With r²SCAN+rVV10 with HSE06 band edges, we obtain for Sn_In in Ba2BiInSe5 (space group Cmc2_1) (in the growth that favours it most) a formation energy (charge +1, Fermi level at VBM) of -1.01 eV and a formation energy (charge -1, Fermi level at VBM) of 1.70 eV. Calculations on Rh on In's site in ZnInGaO4 (space group R3m) (in the growth that favours it most) with r²SCAN with HSE06 band edges yield a defect formation energy E^f for a mid-gap Fermi level of 0.15 eV. Calculations on Li_Mg in ordered Mg0.4Cd0.6Se (space group I-4m2) with DD-RSH-CAM (remark: further charges may be stable) yield a (+1/−1) CTL above the VBM of 0.75 eV and a (+1/−1) CTL below the CBM of 2.17 eV. Calculations on N_O in BaSr4Au2O8 (space group I4/mmm) (in the growth that favours it most) with r²SCAN with HSE06 band edges yield a formation energy (charge +1, Fermi level at VBM) of 3.24 eV, a formation energy (charge 0, Fermi level at VBM) of 4.44 eV and a formation energy (charge -1, Fermi level at VBM) of 6.68 eV. With r²SCAN with HSE06 band edges, we obtain for Li_Zn in RbZn4(BO3)3 (space group P2/c) (site 4g at 0.49 0.15 0.12) (remark: further charges may be stable) a ZPL energy for electron capture by the 0 charge state of 3.24 eV, a Franck–Condon relaxation energy on electron trapping by the 0 charge state of 1.08 eV, a ⟨ħω⟩ (e⁻ capture, initial q = 0) of 84 meV, a classical electron capture barrier for charge state 0 of 1.08 eV, a free-to-bound emission peak (radiative electron capture, initial q = 0) of 2.16 eV and an emission bandwidth at room temperature for electron capture by a center of charge 0 of 0.74 eV. Calculations on Mg2CdZnO4 (space group I-42m) with r2SCAN meta-GGA yield a principal EFG component Vzz at the Mg site of 0.76 ×10²¹ V/m², a (Vxx − Vyy)/Vzz at the Mg site of 0.00, a Mg quadrupolar coupling constant CQ (absolute value) of 3.65 MHz, a highest-frequency Mg NQR line of 1.09 MHz, a principal EFG component Vzz at the Cd site of 0.21 ×10²¹ V/m² and a (Vxx − Vyy)/Vzz at the Cd site of 0.00. With r²SCAN+U, we obtain for NiSnO3 (space group R3c) a bulk modulus of 195 GPa. With r²SCAN+D3(BJ)-ATM, we obtain for Li2YSbTe2Se2 (space group P2/m) a one-third of the trace of the high-frequency dielectric tensor of 9.495 and a mean long-wavelength refractive index of 3.081. With r2SCAN meta-GGA, we obtain for La4Zn3O9 (space group Pnma) a V/N of 13.9 Å^3/atom. Calculations on NbCoB (space group Pnma) with r2SCAN meta-GGA yield a ⟨V_Bader⟩(Nb) of 12.0 Å³, a ⟨V_Bader⟩(Co) of 10.8 Å³ and a ⟨V_Bader⟩(B) of 9.7 Å³. With HSE06 hybrid DFT, we obtain for KCu2F8 (space group I422) a theoretical energy gap for one spin direction of 4.16 eV. Calculations on Tl2Cu2HfS4 (space group C2/m) with phonons at Γ and the response to a field (r²SCAN) yield a static permittivity entered in the AMSET transport calculation of 36.9 and an effective energy of the polar optical phonons of 21 meV. With r2SCAN meta-GGA, we obtain for Ag2CuAsS4 (space group I-4) a bulk modulus of 64 GPa. With r²SCAN+U, we obtain for Na2UV2O6 (space group C2/m) an E above hull of 105 meV per atom and a density ρ of 5.61 g cm⁻³. With r2SCAN meta-GGA, we obtain for Ca2TaSi6N11 (space group P4bm) a V/N of 11.4 Å^3/atom. With r²SCAN+U, we obtain for LaU2O7 (space group P2_1/m) an effective mass of holes in the a direction of 1.9 m₀ and a mh* (∥ b) of 3.8 m₀.